According to MACE-MPA-0 (machine-learned potential), HfK₂NbO₆ (space group Fm-3m) has a lowest Γ-point phonon frequency excluding acoustic modes (imaginary reported as negative) of 118.2 1/cm.
According to DFT-PBEsol, rhombohedral ScIn<sub>3</sub>S<sub>6</sub> (space group R3) has a lowest Γ-point phonon frequency excluding acoustic modes (imaginary reported as negative) of 68.85 1/cm, a mean electronic dielectric constant ε<sub>∞</sub> of 9.197, an orientationally averaged refractive index in the long-wavelength limit of 3.033 and an optical anisotropy Δn (n<sub>e</sub> − n<sub>o</sub>) of -0.031.
According to r2SCAN+rVV10, WOBr3 (space group C2/m) (+1% uniaxial strain along [100]) has a lowest Γ-point phonon frequency excluding acoustic modes (imaginary reported as negative) of 33.24 1/cm.
At the DFT-PBEsol level, tetragonal Mg<sub>5</sub>OTe<sub>4</sub> (space group I-4m2) shows a lowest Γ-point phonon frequency excluding acoustic modes (imaginary reported as negative) of 24.38 1/cm, a mean electronic dielectric constant ε<sub>∞</sub> of 5.918, an orientationally averaged refractive index in the long-wavelength limit of 2.433 and an optical anisotropy Δn (n<sub>e</sub> − n<sub>o</sub>) of 0.136.
According to MACE-MPA-0 (machine-learned potential), tetragonal WRu<sub>4</sub>Al<sub>3</sub> (space group I4/mmm) has a lowest Γ-point phonon frequency excluding acoustic modes (imaginary reported as negative) of 117.3 1/cm.
At the HISS level, tetragonal TaRuRh<sub>2</sub> (space group P4/mmm) shows a lowest Γ-point phonon frequency excluding acoustic modes (imaginary reported as negative) of 135.2 1/cm.
At the B3LYP level, KTlH2Cl4 (space group I422) shows a lowest Γ-point phonon frequency excluding acoustic modes (imaginary reported as negative) of -33.91 1/cm.
At the DFT-r2SCAN level, monoclinic Sc<sub>6</sub>Tl<sub>2</sub>InS<sub>3</sub> (space group C2/m) shows a lowest Γ-point phonon frequency excluding acoustic modes (imaginary reported as negative) of 54.56 1/cm.
At the PET-OMAD-S (machine-learned potential) level, rhombohedral ordered Si<sub>0.5</sub>Ge<sub>0.125</sub>Sn<sub>0.375</sub> (space group R3m) (biaxially strained by -2% in the (0001) plane) shows a lowest Γ-point phonon frequency excluding acoustic modes (imaginary reported as negative) of 36.72 1/cm.
According to DFT-PBEsol, orthorhombic Sn<sub>2</sub>Se<sub>3</sub> (space group Pnma) has a lowest Γ-point phonon frequency excluding acoustic modes (imaginary reported as negative) of 22.82 1/cm.
According to Tersoff (force field), zinc-blende SiGe (space group F-43m) (+1.5% uniaxial strain along [110]) has a lowest Γ-point phonon frequency excluding acoustic modes (imaginary reported as negative) of 435.0 1/cm.
According to MACE-MPA-0 (machine-learned potential), trigonal BaYZn<sub>2</sub>Ge<sub>2</sub> (space group P-3m1) has a lowest Γ-point phonon frequency excluding acoustic modes (imaginary reported as negative) of 50.82 1/cm.
According to GAM, orthorhombic In<sub>6</sub>PSb<sub>5</sub> (space group C222) (+6.75% shear, axes [100] and [010]) has a lowest Γ-point phonon frequency excluding acoustic modes (imaginary reported as negative) of 40.66 1/cm.
At the DFT-HSE06 level, rhombohedral ordered CdS<sub>0.2</sub>Te<sub>0.8</sub> (space group R3m) shows a lowest Γ-point phonon frequency excluding acoustic modes (imaginary reported as negative) of 22.49 1/cm.
According to PET-MAD-S 1.6 (machine-learned potential), orthorhombic Zn<sub>2</sub>CdSe<sub>2</sub>Te (space group Cmc2<sub>1</sub>) has a lowest Γ-point phonon frequency excluding acoustic modes (imaginary reported as negative) of 40.71 1/cm.
According to DFT-r2SCAN, rhombohedral NaAuF<sub>6</sub> (space group R-3) has a lowest Γ-point phonon frequency excluding acoustic modes (imaginary reported as negative) of -54.95 1/cm, a mean electronic dielectric constant ε<sub>∞</sub> of 2.700, an orientationally averaged refractive index in the long-wavelength limit of 1.643 and an optical anisotropy Δn (n<sub>e</sub> − n<sub>o</sub>) of 0.085.